[DFT (r2SCAN)] Al2BaSi2 [Cmcm], (1 0 0) surface plane, outermost layer Al2BaSi2, subsurface Al2BaSi2: surface energy = 0.82 J/m2
[DFT (PBEsol)] AsGaO4 [C2221] (remark: without LO-TO splitting): maximum zone-center phonon frequency (no LO-TO splitting) = 922 1/cm
[DFT (r2SCAN)] CsZr2(AsO4)3 [R-3c]: n(Cs 5p) per atom summed over filled states = 6.0, DOS-weighted average of E − E_VBM over occupied Cs 5p states = -5.48 eV, n(Zr 4d) per atom summed over filled states = 1.7, DOS-weighted average of E − E_VBM over occupied Zr 4d states = -3.14 eV, n(As 4s) per atom summed over filled states = 0.5, DOS-weighted average of E − E_VBM over occupied As 4s states = -8.08 eV
[hybrid DFT (HSE06)] GeRhTe [P21/c]: calculated electronic band gap = 0.69 eV
[r2SCAN+rVV10 and r2SCAN] C10H16Li4N2O10 [P-1]: electron Fröhlich parameter αe = 10.7, ⟨ħω_LO⟩ = 52 meV
[DFT (PBEsol)] BiInPb2S5 [Cmc21]: atomic volume = 23.9 A^3/atom
[DFT (r2SCAN)] LaNiAl2 [Cmcm]: unsigned quadrupole coupling constant (QCC) of Ni = 8.79 MHz, frequency of the uppermost Ni NQR line = 4.81 MHz, zz component of the Al electric-field-gradient tensor in its principal axis system = 2.10 ×10²¹ V/m², quadrupole asymmetry parameter for aluminum = 0.17, unsigned quadrupole coupling constant (QCC) of Al = 7.43 MHz, frequency of the uppermost Al NQR line = 2.22 MHz
[MACE-MPA-0 (machine-learned potential)] As2B4PSb [R3m]: lowest optical-branch frequency at the BZ center (negative for an imaginary mode) = 77.11 1/cm
[DFT (r2SCAN)] LaP4Ru4 [P4/mmm] (remark: metallic, and in good metals electrons carry most of the heat): bulk-to-shear modulus ratio = 2.82, longitudinal elastic wave velocity (vl) = 5.43 km/s, transverse sound velocity = 2.67 km/s, mean sound velocity vm = 2.99 km/s, θD = 341 K, lower limit of lattice thermal conductivity = 0.87 W m-1 K-1
[DFT (PBEsol)] FeMn2S4 [C2/m]: polycrystalline longitudinal sound velocity = 7.040 km/s, S-wave velocity of the polycrystalline material = 4.272 km/s, Debye characteristic temperature from elastic data = 602.5 K
[DFT (r2SCAN)] Ba7Pd4Pt [Cm]: average Bader charge of Ba = 1.10 e, average Bader charge of Pd = -1.51 e, average Bader charge of Pt = -1.63 e
[DFT (r2SCAN)] V12IrSi3 [Pmmm]: CIELAB lightness L* = 83, redness (a*) = 0.00, CIE 1976 b* coordinate = 2, CIELAB chroma C* = 2